DFT results

formula; symmetry; functional; result; measured
Mg4SiTe6; Cc; r2SCAN+rVV10; "ΔE_hull 26 meV per atom; crystal binding energy relative to isolated atoms 3.21 eV atom⁻¹; density ρ 4.24 g/cm3; spin-orbit-corrected formation energy per atom -0.740 eV atom⁻¹"; -
C12H32N2O20P4Sn6; P-1; r2SCAN+rVV10; "ΔE_hull 78 meV per atom; crystal binding energy relative to isolated atoms 4.46 eV atom⁻¹; density ρ 2.90 g/cm3; spin-orbit-corrected formation energy per atom -0.922 eV atom⁻¹"; -
C17H16N2S3; P-1; r2SCAN+rVV10; "ΔE_hull 187 meV per atom; crystal binding energy relative to isolated atoms 4.92 eV atom⁻¹; density ρ 1.46 g/cm3"; -
Y3Ga5ZrO14; P321; r2SCAN; "ΔE_hull 80 meV per atom; crystal binding energy relative to isolated atoms 5.99 eV atom⁻¹; density ρ 5.45 g/cm3"; -
Sr2TiS8O28; P2_1/c; r2SCAN; "ΔE_hull 0.0 meV per atom; crystal binding energy relative to isolated atoms 4.64 eV atom⁻¹; density ρ 2.71 g/cm3"; -
CdAt; P-3m1; r2SCAN+rVV10; "ΔE_hull 56 meV per atom; density ρ 6.76 g/cm3; spin-orbit-corrected formation energy per atom -0.254 eV atom⁻¹"; -
C11H15BO3; P-1; r2SCAN+rVV10; "ΔE_hull 143 meV per atom; crystal binding energy relative to isolated atoms 4.86 eV atom⁻¹; density ρ 1.31 g/cm3"; -
C12H11N3O2; P-1; r2SCAN+rVV10; "ΔE_hull 289 meV per atom; crystal binding energy relative to isolated atoms 5.01 eV atom⁻¹; density ρ 1.47 g/cm3"; -
MnCl2F; C2/m; r2SCAN+U; "ΔE_hull 18 meV per atom; density ρ 2.93 g/cm3"; -
C24H20AlCl4P; I-4; r2SCAN+rVV10; "ΔE_hull 134 meV per atom; crystal binding energy relative to isolated atoms 5.07 eV atom⁻¹; density ρ 1.49 g/cm3"; -
BiNF3; C2/c; r2SCAN+rVV10; "ΔE_hull 121 meV per atom; crystal binding energy relative to isolated atoms 4.03 eV atom⁻¹; density ρ 5.85 g/cm3; spin-orbit-corrected formation energy per atom -1.914 eV atom⁻¹"; -
ordered Cd0.5Zn0.5Te; I-42d; r2SCAN+rVV10; "ΔE_hull 4 meV per atom; crystal binding energy relative to isolated atoms 2.53 eV atom⁻¹; density ρ 5.77 g/cm3; spin-orbit-corrected formation energy per atom -0.513 eV atom⁻¹"; -
Rb3Pb2US6; C2/m; r2SCAN+rVV10; "ΔE_hull 0.0 meV per atom; crystal binding energy relative to isolated atoms 4.11 eV atom⁻¹; density ρ 5.28 g/cm3; spin-orbit-corrected formation energy per atom -1.307 eV atom⁻¹"; -
Cd2(SO4)(OH)2; C2/c; r2SCAN; "ΔE_hull 0.0 meV per atom; crystal binding energy relative to isolated atoms 3.83 eV atom⁻¹; density ρ 4.52 g/cm3"; density 4.56 g/cm³ (β)
CaBiGaB2O7; Cmm2; r2SCAN; "ΔE_hull 2 meV per atom; crystal binding energy relative to isolated atoms 5.71 eV atom⁻¹; density ρ 5.70 g/cm3; spin-orbit-corrected formation energy per atom -2.378 eV atom⁻¹"; -
NiMnIO6; C2/c; r2SCAN+U; "ΔE_hull 79 meV per atom; density ρ 5.79 g/cm3; spin-orbit-corrected formation energy per atom -0.990 eV atom⁻¹"; -
Ba3BiO3Cl3; Pnma; r2SCAN+rVV10; "ΔE_hull 0.0 meV per atom; crystal binding energy relative to isolated atoms 4.86 eV atom⁻¹; density ρ 5.11 g/cm3; spin-orbit-corrected formation energy per atom -2.659 eV atom⁻¹"; -
RbK5Br6; C2/m; r2SCAN+rVV10; "ΔE_hull 3 meV per atom; crystal binding energy relative to isolated atoms 3.17 eV atom⁻¹; density ρ 2.94 g/cm3"; -
Nb2OsPtSn2; I-42d; r2SCAN; "ΔE_hull 0.0 meV per atom; crystal binding energy relative to isolated atoms 6.02 eV atom⁻¹; density ρ 11.11 g/cm3; spin-orbit-corrected formation energy per atom -0.484 eV atom⁻¹"; -
TlIBr5; P-1; r2SCAN+rVV10; "ΔE_hull 71 meV per atom; crystal binding energy relative to isolated atoms 1.88 eV atom⁻¹; density ρ 4.46 g/cm3; spin-orbit-corrected formation energy per atom -0.273 eV atom⁻¹"; -
Na2BeSnF6; P1; r2SCAN; "ΔE_hull 49 meV per atom; crystal binding energy relative to isolated atoms 4.40 eV atom⁻¹; density ρ 3.44 g/cm3; spin-orbit-corrected formation energy per atom -2.952 eV atom⁻¹"; -
Ca2Fe7O11; C2/m; r2SCAN+U; "ΔE_hull 13 meV per atom; density ρ 5.03 g/cm3"; -
Rb3NpF8; I4/mmm; r2SCAN; "ΔE_hull 0.0 meV per atom; crystal binding energy relative to isolated atoms 4.52 eV atom⁻¹; density ρ 4.67 g/cm3; spin-orbit-corrected formation energy per atom -3.403 eV atom⁻¹"; -
Cd5ZnBr12; C2/m; r2SCAN+rVV10; "ΔE_hull 11 meV per atom; crystal binding energy relative to isolated atoms 2.48 eV atom⁻¹; density ρ 5.21 g/cm3"; -